First-principles data

formula & symmetry & theory & result \\
\hline
LiBSnO$_{4}$ & I$\bar{4}$ & optPBE-vdW & conventional cell volume 160.5 Å³; number of atoms in the cell 14 \\
Sm2NiAsP & P63/mmc & DFT (PBE) & volume of the unit cell 212.7 Å³; number of formula units Z 2 \\
U$_{3}$N$_{5}$ & P2$_{1}$/c & r2SCAN meta-GGA & cell volume V 912.0 Å³; number of atoms in the cell 64 \\
Al$_{4}$NiBa & Pmma & r2SCAN meta-GGA & cell volume V (12 atoms) 249.2 Å³ \\
SbVO$_{4}$ & P4/nbm & PET-OMAD-S (machine-learned potential) & unit-cell volume (Z = 2) 141.0 Å³ \\
zinc-blende InP & F-43m & PW91 & volume of the conventional unit cell (8 atoms) 211.6 Å³ \\
ZnNiRh$_{4}$ & C2/m & PET-OMat-S (machine-learned potential) & unit-cell volume (12 atoms) 162.4 Å³ \\
W$_{2}$S$_{3}$ & P2$_{1}$/m & GFN1-xTB (tight binding) & volume of the conventional unit cell (Z = 2) 170.6 Å³ \\
GaSiSe & P$\bar{3}$m1 & r2SCAN+D4 & unit cell volume 139.1 Å³; number of atoms in the cell 6 \\
Cs3AgO & P63/mmc & DFT-LDA & volume of the unit cell 352.7 Å³; number of atoms in the cell 10 \\
BiSbAs & C2/m & r2SCAN+rVV10 & unit cell volume 355.1 Å³; number of atoms in the cell 12; volume per atom 29.59 Å³ \\
Be$_{4}$Sn$_{4}$P$_{4}$Bi$_{3}$Sb & P1 & r2SCAN meta-GGA & unit cell volume 391.2 Å³; number of atoms in the cell 16; volume per atom 24.45 Å³ \\
PtCo$_{2}$Ti & Cmmm & MACE-MPA-0 (machine-learned potential) & cell volume 104.0 Å³; number of formula units Z 2; volume per atom 13.00 Å³ \\
Na$_{6}$OCl$_{4}$ & R$\bar{3}$c & r2SCAN meta-GGA & unit cell volume (hexagonal axes) 1368 Å³; number of formula units Z 6 \\
SrInI3 & Cmcm & r2SCAN+rVV10 & conventional cell volume 837.8 Å³; number of formula units Z 4 \\
NbRbCl$_{6}$ & R$\bar{3}$ & HSE06 hybrid DFT & unit cell volume (hexagonal axes) 733.2 Å³; number of atoms in the cell 24; volume per atom 30.55 Å³ \\